First-principles data

triclinic C₁₈H₁₂N₆ (No. 2) by r2SCAN+rVV10 => electron effective mass m_n* (density of states) 5.0 mₑ, electron effective density of states (Nc) at room temperature 2.8e+20 per cm³, CB1–CB2 separation 0.03 eV, m_h* 16 mₑ, valence band DOS mass 11 mₑ, hole effective density of states (Nv) at room temperature 8.8e+20 per cm³
tetragonal magnesium cadmium telluride MgCd₄Te₅ (No. 119) by r2SCAN+rVV10 => electron effective mass m_n* (density of states) 0.12 mₑ, electron effective density of states (Nc) at room temperature 1e+18 per cm³, CB1–CB2 separation 1.26 eV, m_h* 0.69 mₑ, valence band DOS mass 1.6 mₑ, hole effective density of states (Nv) at room temperature 5.1e+19 per cm³
Zn2Ta2O7 (C2/m) by r2SCAN meta-GGA => electron effective mass m_n* (density of states) 1.5 mₑ, electron effective density of states (Nc) at room temperature 4.5e+19 per cm³, CB1–CB2 separation 0.90 eV, m_h* 3.4 mₑ, valence band DOS mass 5.4 mₑ, hole effective density of states (Nv) at room temperature 3.2e+20 per cm³
Sr2ScInTe5 (Cmc21) by r2SCAN+rVV10 => electron effective mass m_n* (density of states) 0.51 mₑ, electron effective density of states (Nc) at room temperature 9.1e+18 per cm³, CB1–CB2 separation 0.10 eV, m_h* 0.83 mₑ, valence band DOS mass 0.88 mₑ, hole effective density of states (Nv) at room temperature 2.1e+19 per cm³
orthorhombic sodium silver lead bromide NaAgPbBr₄ (No. 74) by r2SCAN+rVV10 => electron effective mass m_n* (density of states) 0.87 mₑ, electron effective density of states (Nc) at room temperature 2e+19 per cm³, CB1–CB2 separation 0.13 eV, m_h* 2.8 mₑ, valence band DOS mass 4.7 mₑ, hole effective density of states (Nv) at room temperature 2.6e+20 per cm³
tetragonal rhodium molybdenum oxide RhMoO₄ (No. 109) by r2SCAN+U => electron effective mass m_n* (density of states) 4.2 mₑ, electron effective density of states (Nc) at room temperature 2.2e+20 per cm³, energy difference from the first conduction band to the next with the same spin 0.20 eV, m_h* 1.3 mₑ, valence band DOS mass 2.0 mₑ, hole effective density of states (Nv) at room temperature 7.2e+19 per cm³
trigonal rubidium potassium iridium chloride Rb₂KIrCl₆ (No. 164) by r2SCAN+rVV10 => electron effective mass m_n* (density of states) 3.7 mₑ, electron effective density of states (Nc) at room temperature 1.8e+20 per cm³, CB1–CB2 separation 0.37 eV, m_h* 6.7 mₑ, valence band DOS mass 16 mₑ, hole effective density of states (Nv) at room temperature 1.6e+21 per cm³
orthorhombic C₅H₉NO₂ (No. 19) by r2SCAN+rVV10 => electron effective mass m_n* (density of states) 9.0 mₑ, electron effective density of states (Nc) at room temperature 6.8e+20 per cm³, CB1–CB2 separation 0.00 eV, m_h* 5.2 mₑ, valence band DOS mass 16 mₑ, hole effective density of states (Nv) at room temperature 1.7e+21 per cm³
Rb3Pb2MnF9 (P-3m1) by r2SCAN+U => electron effective mass m_n* (density of states) 2.0 mₑ, electron effective density of states (Nc) at room temperature 7.1e+19 per cm³, energy difference from the first conduction band to the next with the same spin 0.18 eV, energy of the opposite-spin conduction band minimum above the CBM 0.12 eV, m_h* 1.5 mₑ, valence band DOS mass 2.8 mₑ
orthorhombic manganese gallium chloride MnGa₂Cl₄ (No. 55) by r2SCAN+U+rVV10 => electron effective mass m_n* (density of states) 1.4 mₑ, electron effective density of states (Nc) at room temperature 4.4e+19 per cm³, energy difference from the first conduction band to the next with the same spin 0.02 eV, m_h* 1.2 mₑ, valence band DOS mass 1.8 mₑ, hole effective density of states (Nv) at room temperature 6.1e+19 per cm³
trigonal rubidium magnesium plutonium chloride RbMgPuCl₆ (No. 163) by r2SCAN+rVV10 => electron effective mass m_n* (density of states) 13 mₑ, electron effective density of states (Nc) at room temperature 1.2e+21 per cm³, energy difference from the first conduction band to the next with the same spin 0.00 eV, energy of the opposite-spin conduction band minimum above the CBM 1.66 eV, valence band DOS mass 24 mₑ, hole effective density of states (Nv) at room temperature 2.9e+21 per cm³
monoclinic C₇H₁₃BCl₃NTi (No. 4) by r2SCAN+rVV10 => electron effective mass m_n* (density of states) 22 mₑ, electron effective density of states (Nc) at room temperature 2.7e+21 per cm³, CB1–CB2 separation 0.00 eV, m_h* 9.4 mₑ, valence band DOS mass 11 mₑ, hole effective density of states (Nv) at room temperature 8.6e+20 per cm³
monoclinic BiCdO₂I (No. 11) by r2SCAN+rVV10 => electron effective mass m_n* (density of states) 0.64 mₑ, electron effective density of states (Nc) at room temperature 1.3e+19 per cm³, CB1–CB2 separation 1.24 eV, m_h* 1.6 mₑ, valence band DOS mass 1.8 mₑ, hole effective density of states (Nv) at room temperature 5.9e+19 per cm³
CdAlSbSe (R3m) by r2SCAN+rVV10 => electron effective mass m_n* (density of states) 0.13 mₑ, electron effective density of states (Nc) at room temperature 1.2e+18 per cm³, CB1–CB2 separation 1.42 eV, m_h* 0.43 mₑ, valence band DOS mass 1.0 mₑ, hole effective density of states (Nv) at room temperature 2.6e+19 per cm³
monoclinic rubidium thallium molybdenum chloride RbTl₂MoCl₈ (No. 10) by r2SCAN+U+rVV10 => electron effective mass m_n* (density of states) 3.1 mₑ, electron effective density of states (Nc) at room temperature 1.4e+20 per cm³, energy difference from the first conduction band to the next with the same spin 0.21 eV, m_h* 1.8 mₑ, valence band DOS mass 3.7 mₑ, hole effective density of states (Nv) at room temperature 1.8e+20 per cm³
orthorhombic NpSCl (No. 59) by r2SCAN+rVV10 => electron effective mass m_n* (density of states) 13 mₑ, electron effective density of states (Nc) at room temperature 1.2e+21 per cm³, energy difference from the first conduction band to the next with the same spin 0.00 eV, m_h* 4.4 mₑ, valence band DOS mass 4.5 mₑ, hole effective density of states (Nv) at room temperature 2.4e+20 per cm³